DFT results

Compound; Space group; Theory; Lowest zone-center optical phonon frequency (negative if imaginary) [cm-1]
LuZrTi4Co6; I4/mmm; DFT-r2SCAN; 93.82